First-principles data

crystal & symmetry & case & functional & lowest optical phonon at Γ (negative if imaginary) by a learned potential [cm⁻¹] & highest phonon at Γ without the LO shift by a learned potential [cm⁻¹] & lowest phonon among the waves that double the cell (negative if imaginary) by a learned potential [cm⁻¹] & most imaginary phonon (negative, or 0 if there is none) by a learned potential [cm⁻¹] & top of the phonon spectrum by a learned potential [cm⁻¹] & mean phonon frequency by a learned potential [cm⁻¹] \\
\hline
Ag3PdGaO4 & P-1 & - & PET-MAD, harmonic, on a structure that the potential relaxed and DFT didn't & 29 & 643 & 23 & 0 & 655 & 288 \\
inverse perovskite La3SnN & - & at: M & a learned potential, harmonic, on a structure that the potential relaxed and DFT didn't & 92 & 345 & 19 & 0 & 358 & 141 \\
CoSnNb2O8 & C2 & - & a learned potential, harmonic, on a structure that the potential relaxed and DFT didn't & 69 & 828 & 52 & 0 & 857 & 378 \\